At the r²SCAN level, Mo<sub>2</sub>TiV<sub>6</sub> in C2/m shows a mean atoms-in-molecules (AIM) charge on Ti of 0.98 e, a mean atoms-in-molecules (AIM) charge on V of 0.21 e and a mean atoms-in-molecules (AIM) charge on Mo of -1.13 e.
According to r2SCAN+rVV10, C<sub>21</sub>H<sub>44</sub>LiN<sub>3</sub>Si<sub>2</sub> in P1 has a mean atoms-in-molecules (AIM) charge on Li of 0.89 e, a mean atoms-in-molecules (AIM) charge on Si of 3.02 e, a mean atoms-in-molecules (AIM) charge on C of -0.11 e, a mean atoms-in-molecules (AIM) charge on N of -1.54 e and a mean atoms-in-molecules (AIM) charge on H of 0.00 e.
According to r2SCAN+U, LiO<sub>10</sub>V<sub>4</sub> in P1 has a mean atoms-in-molecules (AIM) charge on Li of 0.92 e, a mean atoms-in-molecules (AIM) charge on V of 2.25 e and a mean atoms-in-molecules (AIM) charge on O of -0.99 e.
According to r²SCAN, CrHfZn<sub>4</sub> in F-43m has a mean atoms-in-molecules (AIM) charge on Hf of 1.33 e, a mean atoms-in-molecules (AIM) charge on Cr of 0.36 e and a mean atoms-in-molecules (AIM) charge on Zn of -0.42 e.